Computed values

The (310) face of InCa4O5 [I4/m, no. 87] (outermost layer InCa4O5, subsurface InCa4O5) was studied in r²SCAN, where its change in distance of the outermost In atoms from the slab midplane on relaxation equals 0.76 Å. The (121) surface of C4H14MnN8O6 [P-1] (ending in O over H) was studied in r2SCAN+rVV10, where its change in distance of the outermost O atoms from the slab midplane on relaxation equals 0.17 Å. The (110) surface of NiZn4 [I4/m] (ending in Zn over Zn and Ni) was studied in r²SCAN, where its change in distance of the outermost Zn atoms from the slab midplane on relaxation equals -0.25 Å. The (101) surface of CaPt2Al2 [I4/mmm] (ending in half a plane of Ca over Al) was studied in r²SCAN, where its change in distance of the outermost Ca atoms from the slab midplane on relaxation equals -0.30 Å. The (116) surface of PdSn2 [I41/acd] (ending in Sn over 2 Sn) was studied in r²SCAN, where its change in distance of the outermost Sn atoms from the slab midplane on relaxation equals 0.06 Å. The (001) surface of Pb(OH)Cl [Pnma] (ending in Cl over H) was studied in r²SCAN, where its change in distance of the outermost Cl atoms from the slab midplane on relaxation equals -0.21 Å. Within r²SCAN, the (0001) surface of LaNiSb [P63/mmc] (ending in half a plane of La over NiSb) is found to have a change in distance of the outermost La atoms from the slab midplane on relaxation of -0.43 Å. Within r2SCAN+rVV10, the (110) face of BiAuNa2 [Cmcm, no. 63] (outermost layer a half layer of Na, subsurface Bi) is found to have a change in distance of the outermost Na atoms from the slab midplane on relaxation of -0.66 Å.